Computed values

Task: estimate the r2SCAN result for monoclinic CaAl2SiO6 (Cc, #9).
Answer: shear modulus 89.4 GPa, Young's modulus E 223 GPa, Poisson's ratio 0.25, crystallographic density Dx 3.44 g/cm³, bulk modulus of elasticity 145 GPa and universal anisotropy index A^U 0.21
When CaAl2SiO6 (diopside type, C2/c) is measured, the density is 3.435 g/cm³ (298 K, X-ray).

Q: What does r2SCAN+rVV10 give for tetragonal Sr2Ca2Bi2Se (I4/mmm, #139)?
A: The energy above the hull (EAH) is 77 meV/atom, the E_coh is 3.68 eV per atom, the crystallographic density Dx is 5.05 g/cm³ and the formation enthalpy with spin-orbit coupling is -1.362 eV per atom.

Task: estimate the PBE0+SOC result for cubic NbIrPb (F-43m, #216).
Answer: isotropic Poisson ratio (VRH) 0.337, polycrystalline longitudinal sound velocity 4.509 km s⁻¹, polycrystalline transverse sound velocity 2.236 km s⁻¹ and elastic-constant Debye temperature TD 273.6 K

Q: What does r2SCAN with HSE06 band edges give for a largely disordered Tl electrode on a-ZrO2, with 4.5 interfacial O atoms per nm² (remark: a learned potential made the glass; doubtful)?
A: The hole injection barrier is 2.88 eV.

Task: estimate the r2SCAN result for platinum diffusing interstitially in rhombohedral lithium tantalate (R3c, #161) (rhombohedral, q=0).
Answer: Em along [2 1 1] 0.76 eV and 3D migration energy Em (upper bound) 0.80 eV

Q: What does r2SCAN give for tetragonal Cu7Ag (P4/mmm, #123)?
A: The enthalpy of formation is 0.06 eV per atom.

Q: What does rev-vdW-DF2 give for trigonal MgYCu2Ga2 (P-3m1, #164)?
A: The enthalpy of formation is -0.41 eV per atom.

Task: estimate the r2SCAN result for Ta4Nb3Co6 (R-3m).
Answer: magnetic moment 0.08 Bohr magnetons per atom

Task: estimate the r2SCAN result for monoclinic ordered Hf0.5Ti0.5Ni (P2_1/m, #11).
Answer: mean Bader charge on hafnium atoms 1.49 e, mean Bader charge on titanium atoms 1.33 e and mean Bader charge on nickel atoms -1.41 e

Task: estimate the PBEsol result for orthorhombic YLu3Zr2P6 (Amm2, #38) (+1.5% biaxial strain in the (010) plane).
Answer: lowest zone-center optical phonon frequency (negative if imaginary) 78.17 1/cm

Q: What does r2SCAN+rVV10 shifted to the HSE06 gap give for monoclinic Cs6AuI2Br3 (C2/m, #12)?
A: The direct optical absorption onset E_onset at 1 μm⁻¹ is 4.08 eV, the calculated absorption edge offset above Eg is 0.12 eV, the direct optical absorption onset E_onset at 10 μm⁻¹ is 4.09 eV, the coefficient of direct absorption for 589 nm light is 0.00 per μm and the theoretical maximum power conversion efficiency of a 0.5 μm thick solar cell from direct absorption is 0.0 %.

Task: estimate the r2SCAN result for tetragonal Rh2Zn2Ga (P4/mbm, #127).
Answer: density of states at the Fermi level 0.31 per eV per atom

Task: estimate the r2SCAN shifted to the HSE06 gap result for monoclinic RbIn(SO4)2 (C2/m, #12).
Answer: direct optical absorption onset E_onset at 1 μm⁻¹ 6.74 eV, calculated absorption edge offset above Eg 0.72 eV, direct optical absorption onset E_onset at 10 μm⁻¹ 7.01 eV, coefficient of direct absorption for 589 nm light 0.00 per μm and theoretical maximum power conversion efficiency of a 0.5 μm thick solar cell from direct absorption 0.0 %

Task: estimate the r2SCAN result for tetragonal LaTiSi (P4/nmm, #129).
Answer: bulk resistivity × MFP, c direction 14.96 10⁻¹⁶ Ω m²

Task: estimate the MS1 result for hexagonal Y3PdNiCuSi3 (P-6, #174) (+2.4% biaxial strain in the (0001) plane, other dimensions held).
Answer: DOS near EF (about ±0.2 eV) 0.298 states/eV per atom

Task: estimate the r2SCAN+rVV10 result for rhombohedral Y8As3PTe4 (R-3m, #166).
Answer: shear modulus 48.3 GPa, Young's modulus E 120 GPa, Poisson's ratio 0.24, crystallographic density Dx 5.81 g/cm³, bulk modulus of elasticity 75.6 GPa and universal anisotropy index A^U 0.91